First-principles data

the (010) Fe5Si surface [No. 65] (slab thickness = 17.7 Å) was studied in HSEsol (remark: doubtful: it includes the strain energy of another functional's geometry), where its specific surface energy equals 2.86 J/m².

the (001) Zr3NbN3 surface [No. 63] (slab thickness = 4.6 Å) was studied in r2SCAN, where its specific surface energy equals 1.68 J/m².

Within r2SCAN+rVV10, the (001) Pb3Er8Bi5Te24 surface [No. 8] is found to have a specific surface energy of 0.18 J/m².

The (001) surface of NaCaIn4N4 [P2/m] was studied in r2SCAN+rVV10, where its specific surface energy equals 1.01 J/m².